DFT results

Formula & Symmetry & System & Method & Remark & Result \\
\hline
Ti3O3N2 & Cmcm & Cr on Ti's site, site 8f at 0 0.14 0.55 & r²SCAN with HSE06 band edges & - & ZPL energy for electron capture by the 0 charge state 1.37 eV; Franck–Condon shift for electron capture at charge 0 0.67 eV; avg. phonon energy (e⁻ capture at q = 0) 67 meV; Huang–Rhys factor S (lower bound, electron capture, q = 0) 10.1; classical nonradiative multiphonon (NMP) barrier for electron capture in charge state 0 0.18 eV; PL peak position for radiative electron capture by the 0 charge state 0.70 eV \\
InAl7N8 & Cm & N vacancy, site 4b at 0.03 0.27 0.19 & DD-RSH-CAM & further charges may be stable & ZPL energy for electron capture by the +2 charge state 4.32 eV; Franck–Condon shift for electron capture at charge +2 0.93 eV; avg. phonon energy (e⁻ capture at q = +2) 53 meV; Huang–Rhys factor S (lower bound, electron capture, q = +2) 17.6; classical nonradiative multiphonon (NMP) barrier for electron capture in charge state +2 3.07 eV; PL peak position for radiative electron capture by the +2 charge state 3.38 eV \\
monoclinic BaPd(PO₄)₂ & C2/m, monoclinic & Pd self-interstitial & r²SCAN with HSE06 band edges & further charges may be stable & ZPL energy for electron capture by the +2 charge state 1.36 eV; classical nonradiative multiphonon (NMP) barrier for electron capture in charge state +2 0.18 eV \\
orthorhombic Ba2SiO4 & Pnma & interstitial O & r²SCAN with HSE06 band edges & further charges may be stable & ZPL energy for electron capture by the 0 charge state 3.44 eV \\
brownmillerite Sr₂In₂O₅ & Ima2, orthorhombic & Sr monovacancy & r²SCAN with HSE06 band edges & further charges may be stable & ZPL energy for electron capture by the -1 charge state 1.72 eV; Franck–Condon shift for electron capture at charge -1 0.86 eV; avg. phonon energy (e⁻ capture at q = -1) 46 meV; Huang–Rhys factor S (lower bound, electron capture, q = -1) 18.9; classical nonradiative multiphonon (NMP) barrier for electron capture in charge state -1 0.21 eV; PL peak position for radiative electron capture by the -1 charge state 0.85 eV \\
tetragonal CdZnTe₂ & P4̄m2, tetragonal & Te-on-Zn antisite defect & r²SCAN+rVV10 with HSE06 band edges & further charges may be stable & E_ZPL (hole capture, initial charge -2) 1.21 eV; lattice reorganization energy λ (h⁺ capture, initial q = -2) 0.30 eV; ⟨ħω⟩ (h⁺ capture, initial q = -2) 12 meV; lower limit of the Huang-Rhys parameter for hole capture at q = -2 24.6; ΔE_b (classical, nonradiative hole capture, q = -2) 0.68 eV; photoluminescence peak energy for radiative recombination of a valence-band hole with the defect in charge state -2 0.91 eV \\
α-V₂O₅ & - & O monovacancy, 4e site (0.25, 0.1, 0.49) & r²SCAN+rVV10 with HSE06 band edges & further charges may be stable & E_ZPL (hole capture, initial charge +1) 2.47 eV; lattice reorganization energy λ (h⁺ capture, initial q = +1) 0.62 eV; ⟨ħω⟩ (h⁺ capture, initial q = +1) 97 meV; lower limit of the Huang-Rhys parameter for hole capture at q = +1 6.4; ΔE_b (classical, nonradiative hole capture, q = +1) 1.40 eV; photoluminescence peak energy for radiative recombination of a valence-band hole with the defect in charge state +1 1.86 eV \\
orthorhombic ZnGaAlO₄ & Imma, orthorhombic & interstitial H & r²SCAN with HSE06 band edges & - & E_ZPL (hole capture, initial charge -1) 3.82 eV; lattice reorganization energy λ (h⁺ capture, initial q = -1) 1.04 eV; ⟨ħω⟩ (h⁺ capture, initial q = -1) 71 meV; lower limit of the Huang-Rhys parameter for hole capture at q = -1 14.7; ΔE_b (classical, nonradiative hole capture, q = -1) 1.85 eV; photoluminescence peak energy for radiative recombination of a valence-band hole with the defect in charge state -1 2.78 eV \\
trigonal SbI₃ & - & I-site Te & r²SCAN+rVV10 with HSE06 band edges & further charges may be stable & ZPL energy for electron capture by the 0 charge state 1.88 eV; Franck–Condon shift for electron capture at charge 0 0.45 eV; avg. phonon energy (e⁻ capture at q = 0) 16 meV; Huang–Rhys factor S (lower bound, electron capture, q = 0) 28.6; classical nonradiative multiphonon (NMP) barrier for electron capture in charge state 0 1.13 eV; PL peak position for radiative electron capture by the 0 charge state 1.43 eV \\
monoclinic Y₂ZnO₄ & C2/m, monoclinic & Y monovacancy, Wyckoff site 4i, x = 0.11, y = 0, z = 0.45 & r²SCAN with HSE06 band edges & - & ZPL energy for electron capture by the -2 charge state 2.67 eV; Franck–Condon shift for electron capture at charge -2 1.16 eV; avg. phonon energy (e⁻ capture at q = -2) 50 meV; Huang–Rhys factor S (lower bound, electron capture, q = -2) 23.4; classical nonradiative multiphonon (NMP) barrier for electron capture in charge state -2 0.49 eV; PL peak position for radiative electron capture by the -2 charge state 1.51 eV \\
tetragonal CdZnS₂ & P4̄m2, tetragonal & S-site N & r²SCAN with HSE06 band edges & - & ZPL energy for electron capture by the 0 charge state 1.85 eV; avg. phonon energy (e⁻ capture at q = 0) 34 meV; PL peak position for radiative electron capture by the 0 charge state 1.57 eV \\
monoclinic C₉H₇NO₄Zn & C2/c, monoclinic & O-site F, at (0.06, 0.1, 0.57), Wyckoff 8f & r²SCAN+rVV10 with HSE06 band edges & - & E_ZPL (hole capture, initial charge 0) 3.03 eV; lattice reorganization energy λ (h⁺ capture, initial q = 0) 0.54 eV; ⟨ħω⟩ (h⁺ capture, initial q = 0) 137 meV; ΔE_b (classical, nonradiative hole capture, q = 0) 2.85 eV; photoluminescence peak energy for radiative recombination of a valence-band hole with the defect in charge state 0 2.49 eV; emission FWHM at 300 K for hole capture in charge state 0 0.64 eV \\
orthorhombic SrIn₂S₄ & Fddd, orthorhombic & In self-interstitial & r²SCAN+rVV10 with HSE06 band edges & further charges may be stable & ZPL energy for electron capture by the +2 charge state 2.39 eV; Franck–Condon shift for electron capture at charge +2 0.71 eV; avg. phonon energy (e⁻ capture at q = +2) 24 meV; Huang–Rhys factor S (lower bound, electron capture, q = +2) 29.4; classical nonradiative multiphonon (NMP) barrier for electron capture in charge state +2 1.01 eV; PL peak position for radiative electron capture by the +2 charge state 1.69 eV \\
monoclinic TiSi₂O₆ & C2/c, monoclinic & Ti-site Nb & r²SCAN with HSE06 band edges & - & E_ZPL (hole capture, initial charge 0) 4.23 eV; lattice reorganization energy λ (h⁺ capture, initial q = 0) 0.96 eV; ⟨ħω⟩ (h⁺ capture, initial q = 0) 91 meV; lower limit of the Huang-Rhys parameter for hole capture at q = 0 10.6; ΔE_b (classical, nonradiative hole capture, q = 0) 2.78 eV; photoluminescence peak energy for radiative recombination of a valence-band hole with the defect in charge state 0 3.27 eV \\
tetragonal SrLaGaO₄ & I4mm, tetragonal & Ga-site Fe & r²SCAN with HSE06 band edges & further charges may be stable & ZPL energy for electron capture by the +1 charge state 2.81 eV; Franck–Condon shift for electron capture at charge +1 1.10 eV; avg. phonon energy (e⁻ capture at q = +1) 83 meV; Huang–Rhys factor S (lower bound, electron capture, q = +1) 13.2; PL peak position for radiative electron capture by the +1 charge state 1.71 eV \\
trigonal CsK₂Ho(PO₄)₂ & P3̄m1, trigonal & K-on-Ho antisite defect & r²SCAN with HSE06 band edges & further charges may be stable & ZPL energy for electron capture by the -1 charge state 4.45 eV; Franck–Condon shift for electron capture at charge -1 1.61 eV; avg. phonon energy (e⁻ capture at q = -1) 80 meV; Huang–Rhys factor S (lower bound, electron capture, q = -1) 20.2; classical nonradiative multiphonon (NMP) barrier for electron capture in charge state -1 1.26 eV; PL peak position for radiative electron capture by the -1 charge state 2.84 eV \\
orthorhombic CdZnSe₂ & Pmn2₁, orthorhombic & Se-on-Cd antisite defect & r²SCAN+rVV10 with HSE06 band edges & further charges may be stable & E_ZPL (hole capture, initial charge -2) 1.46 eV; lattice reorganization energy λ (h⁺ capture, initial q = -2) 0.48 eV; ⟨ħω⟩ (h⁺ capture, initial q = -2) 14 meV; lower limit of the Huang-Rhys parameter for hole capture at q = -2 35.5; ΔE_b (classical, nonradiative hole capture, q = -2) 0.49 eV; photoluminescence peak energy for radiative recombination of a valence-band hole with the defect in charge state -2 0.98 eV \\
α-AgGaO₂ & - & Ag-on-Ga antisite defect & DD-RSH-CAM & - & E_ZPL (hole capture, initial charge -1) 1.72 eV; lattice reorganization energy λ (h⁺ capture, initial q = -1) 0.72 eV; ⟨ħω⟩ (h⁺ capture, initial q = -1) 47 meV; lower limit of the Huang-Rhys parameter for hole capture at q = -1 15.4; ΔE_b (classical, nonradiative hole capture, q = -1) 0.35 eV; photoluminescence peak energy for radiative recombination of a valence-band hole with the defect in charge state -1 1.00 eV \\
delafossite AgInO₂ & R3̄m, rhombohedral & Ag-on-In antisite defect & r²SCAN with HSE06 band edges & - & ZPL energy for electron capture by the +1 charge state 1.13 eV; Franck–Condon shift for electron capture at charge +1 0.33 eV; avg. phonon energy (e⁻ capture at q = +1) 51 meV; Huang–Rhys factor S (lower bound, electron capture, q = +1) 6.4; classical nonradiative multiphonon (NMP) barrier for electron capture in charge state +1 0.49 eV; PL peak position for radiative electron capture by the +1 charge state 0.80 eV \\
chernovite (YAsO₄) & - & As-site Si & r²SCAN with HSE06 band edges & further charges may be stable & ZPL energy for electron capture by the 0 charge state 4.29 eV; Franck–Condon shift for electron capture at charge 0 1.24 eV; avg. phonon energy (e⁻ capture at q = 0) 65 meV; Huang–Rhys factor S (lower bound, electron capture, q = 0) 19.2; classical nonradiative multiphonon (NMP) barrier for electron capture in charge state 0 1.87 eV; PL peak position for radiative electron capture by the 0 charge state 3.05 eV \\
monoclinic SrSiN₂ & P2₁/c, monoclinic & Sr-site Fe & r²SCAN with HSE06 band edges & - & E_ZPL (hole capture, initial charge -1) 2.39 eV; lattice reorganization energy λ (h⁺ capture, initial q = -1) 0.89 eV; ⟨ħω⟩ (h⁺ capture, initial q = -1) 50 meV; lower limit of the Huang-Rhys parameter for hole capture at q = -1 18.0; ΔE_b (classical, nonradiative hole capture, q = -1) 0.63 eV; photoluminescence peak energy for radiative recombination of a valence-band hole with the defect in charge state -1 1.50 eV \\
Sr(NO3)2 & Pa-3 & interstitial Cu & r²SCAN with HSE06 band edges & further charges may be stable & E_ZPL (hole capture, initial charge 0) 4.26 eV; lattice reorganization energy λ (h⁺ capture, initial q = 0) 0.86 eV; ⟨ħω⟩ (h⁺ capture, initial q = 0) 87 meV; lower limit of the Huang-Rhys parameter for hole capture at q = 0 9.9; ΔE_b (classical, nonradiative hole capture, q = 0) 3.35 eV; photoluminescence peak energy for radiative recombination of a valence-band hole with the defect in charge state 0 3.40 eV \\
orthorhombic GaAlO₃ & Pna2₁, orthorhombic & O monovacancy, 4a position with (x, y, z) = (0.15, 0.83, 0.82) & r²SCAN with HSE06 band edges & further charges may be stable & E_ZPL (hole capture, initial charge +1) 4.07 eV; lattice reorganization energy λ (h⁺ capture, initial q = +1) 1.59 eV; ⟨ħω⟩ (h⁺ capture, initial q = +1) 63 meV; lower limit of the Huang-Rhys parameter for hole capture at q = +1 25.2; ΔE_b (classical, nonradiative hole capture, q = +1) 0.97 eV; photoluminescence peak energy for radiative recombination of a valence-band hole with the defect in charge state +1 2.48 eV \\
orthorhombic RbCdCl₃ & Pnma, orthorhombic & Cd-on-Rb antisite defect & r²SCAN+rVV10 with HSE06 band edges & - & E_ZPL (hole capture, initial charge 0) 3.66 eV; lattice reorganization energy λ (h⁺ capture, initial q = 0) 1.24 eV; ⟨ħω⟩ (h⁺ capture, initial q = 0) 18 meV; lower limit of the Huang-Rhys parameter for hole capture at q = 0 69.7; ΔE_b (classical, nonradiative hole capture, q = 0) 1.17 eV; photoluminescence peak energy for radiative recombination of a valence-band hole with the defect in charge state 0 2.42 eV \\
orthorhombic Ta₂Pt₃Se₈ & Pbam, orthorhombic & Pt self-interstitial & r²SCAN with HSE06 band edges & - & ZPL energy for electron capture by the +1 charge state 0.66 eV; Franck–Condon shift for electron capture at charge +1 0.10 eV; PL peak position for radiative electron capture by the +1 charge state 0.57 eV; emission FWHM at 300 K for electron capture in charge state +1 0.17 eV \\
α-quartz-type BAsO₄ & - & B-on-As antisite defect & r²SCAN with HSE06 band edges & further charges may be stable & ZPL energy for electron capture by the -1 charge state 2.74 eV; Franck–Condon shift for electron capture at charge -1 1.25 eV; avg. phonon energy (e⁻ capture at q = -1) 113 meV; Huang–Rhys factor S (lower bound, electron capture, q = -1) 11.0; classical nonradiative multiphonon (NMP) barrier for electron capture in charge state -1 0.45 eV; PL peak position for radiative electron capture by the -1 charge state 1.50 eV \\
6H-ZnS & P63mc & interstitial S & r²SCAN with HSE06 band edges & - & E_ZPL (hole capture, initial charge -2) 2.69 eV; ⟨ħω⟩ (h⁺ capture, initial q = -2) 27 meV \\
orthorhombic InSbS₃ & Pnma, orthorhombic & In monovacancy & r²SCAN+rVV10 with HSE06 band edges & further charges may be stable & ZPL energy for electron capture by the +3 charge state 1.39 eV; avg. phonon energy (e⁻ capture at q = +3) 13 meV \\
Cd3ZnSe4 & P-43m & Se on Zn's site & r²SCAN+rVV10 with HSE06 band edges & further charges may be stable & ZPL energy for electron capture by the +1 charge state 1.22 eV; Franck–Condon shift for electron capture at charge +1 0.55 eV; avg. phonon energy (e⁻ capture at q = +1) 19 meV; classical nonradiative multiphonon (NMP) barrier for electron capture in charge state +1 0.21 eV; PL peak position for radiative electron capture by the +1 charge state 0.67 eV; emission FWHM at 300 K for electron capture in charge state +1 0.40 eV \\
rhombohedral BaPbF₆ & R3̄, rhombohedral & F monovacancy & r²SCAN with HSE06 band edges & - & E_ZPL (hole capture, initial charge 0) 3.74 eV; lattice reorganization energy λ (h⁺ capture, initial q = 0) 1.78 eV; ⟨ħω⟩ (h⁺ capture, initial q = 0) 40 meV; ΔE_b (classical, nonradiative hole capture, q = 0) 0.55 eV; photoluminescence peak energy for radiative recombination of a valence-band hole with the defect in charge state 0 1.97 eV; emission FWHM at 300 K for hole capture in charge state 0 0.78 eV \\
α-LaB₃O₆ & - & O-site N, at (0.11, 0.11, 0.72), Wyckoff 8f & r²SCAN with HSE06 band edges & - & ZPL energy for electron capture by the 0 charge state 4.79 eV; Franck–Condon shift for electron capture at charge 0 1.41 eV; avg. phonon energy (e⁻ capture at q = 0) 95 meV; PL peak position for radiative electron capture by the 0 charge state 3.38 eV; emission FWHM at 300 K for electron capture in charge state 0 0.88 eV \\
alpha-Al₂O₃ & - & Al-site W & HSE & - & E_ZPL (hole capture, initial charge 0) 4.17 eV; lattice reorganization energy λ (h⁺ capture, initial q = 0) 1.07 eV; ⟨ħω⟩ (h⁺ capture, initial q = 0) 96 meV; lower limit of the Huang-Rhys parameter for hole capture at q = 0 11.2; ΔE_b (classical, nonradiative hole capture, q = 0) 2.23 eV; photoluminescence peak energy for radiative recombination of a valence-band hole with the defect in charge state 0 3.10 eV \\